Calculated properties

At the r²SCAN+U level, Rb$_{2}$BaU$_{2}$O$_{7}$ in #139 shows a total magnetization of 0.00 μB per formula unit.

At the r2SCAN meta-GGA level, VO(AsO$_{4}$) in #9 shows a total magnetization of 0.00 μB per formula unit.

At the r²SCAN+SOC level, Fe$_{2}$GaB$_{2}$ in #65 shows a total magnetization of 3.03 μB per formula unit.

According to DFT-LDA, Nb$_{3}$Fe$_{2}$Pd in #123 (remark: another spin order may be lower) has a total magnetization of 1.68 μB per formula unit.

According to r2SCAN meta-GGA, Ca$_{4}$SiTe$_{2}$ in #9 has a total magnetization of 0.00 μB per formula unit.

According to r²SCAN+rVV10, Pt$_{2}$Cu$_{3}$Ni$_{3}$ in #69 (remark: another spin order may be lower) has a total magnetization of 2.28 μB per formula unit.

At the r2SCAN meta-GGA level, Cs$_{6}$FeMo$_{2}$O$_{10}$ in #1 shows a total magnetization of 0.00 μB per formula unit.

According to r2SCAN meta-GGA, AlB2-type MnB$_{2}$ has a total magnetization of 0.00 μB per formula unit.

At the r²SCAN+rVV10 level, FeTiO3 in R3c shows a total magnetization of 0.00 μB per formula unit.

According to r2SCAN meta-GGA, K2(PF6)F2 in C2/m has a total magnetization of 1.00 μB per formula unit.

At the DFT (PBEsol) level, TaRuO$_{4}$ in #65 shows a total magnetization of 0.89 μB per formula unit.

At the v2-sregTM level, MgMn3Se3Te in P3m1 (remark: not the ground state) shows a total magnetization of 15.00 μB per formula unit.

According to r2SCAN meta-GGA, AcOBr in P4/nmm has a total magnetization of 0.00 μB per formula unit.

At the rev-vdW-DF2 level, CaInSbTe3 in C2/m shows a total magnetization of 0.00 μB per formula unit.

According to r2SCAN meta-GGA, SrHf(PO4)2 in C2/m has a total magnetization of 0.00 μB per formula unit.

According to DFT (PBE), VMoN$_{2}$ in #187 has a total magnetization of 0.00 μB per formula unit.

According to rev-vdW-DF2, MgC$_{2}$ in #136 has a total magnetization of 0.00 μB per formula unit.

According to PBEsol+SOC, Mn$_{3}$PbGe$_{2}$ in #191 (remark: another spin order may be lower) has a total magnetization of 5.72 μB per formula unit.

According to DFT (PBE), Sc$_{3}$W$_{15}$Au$_{2}$ in #123 has a total magnetization of 0.00 μB per formula unit.

At the r2SCAN meta-GGA level, tetragonal indium zirconium tantalum nitride InZrTaN4 in No. 76 shows a total magnetization of 0.00 μB per formula unit.

At the DFT (PBEsol) level, W$_{11}$Cr$_{5}$ in #6 shows a total magnetization of 0.00 μB per formula unit.

According to r²SCAN+rVV10, NiGe2O6 in P42/mnm has a total magnetization of 0.00 μB per formula unit.

According to HSE06 hybrid DFT, Cr$_{2}$MnZnF$_{8}$ in #12 (remark: not the ground state) has a total magnetization of 13.00 μB per formula unit.

At the r2SCAN meta-GGA level, Sc$_{4}$Pt$_{7}$Si$_{2}$ in #55 shows a total magnetization of 0.00 μB per formula unit.